Calculated properties

| compound | symmetry | theory | remark | result |
|---|---|---|---|---|
| ZnSiSb2 | I-42d | GW (G0W0 from r2SCAN) | - | calculated minimum vertical gap between the valence and conduction bands 1.40 eV; quasi-particle pole strength at the valence band top 0.77; quasiparticle residue at the bottom of the conduction band 0.78; calculated band gap including spin-orbit coupling 1.06 eV; calculated SOC-corrected minimum direct gap 1.24 eV |
| cubic ZnS (111)A with a Pt (111) overlayer, fit 3 | - | r2SCAN+rVV10 | this method failed a lab check: work of separation | separation work 2.24 J/m2 |
| CuPt-ordered In2AsP | - | HSE06 + SOC | - | ratio of electrical conductivity to relaxation time at 600 K without doping 0.0019 ×10¹⁸ per Ω m s; ratio of electrical conductivity to relaxation time at 900 K without doping 0.042 ×10¹⁸ per Ω m s |
| AgGaCl4 | I-4 | r2SCAN+rVV10 | - | NN Ga–Cl separation 2.19 Å; NN Ag–Cl separation 2.57 Å |